When SnBiSbO$_{6}$ [P$\bar{3}$1c] (for T = 300 K) is calculated with r2SCAN, the Λ$_{median}$ of heat-carrying phonons is 23 nm, the median group velocity of heat-carrying phonons is 2.3 km/s and the κ-weighted median phonon relaxation time is 11 ps. When half-Heusler BiNiHo (for T = 600 K) is calculated with r2SCAN, the Λ$_{median}$ of heat-carrying phonons is 17 nm, the median group velocity of heat-carrying phonons is 2.1 km/s and the κ-weighted median phonon relaxation time is 7.7 ps.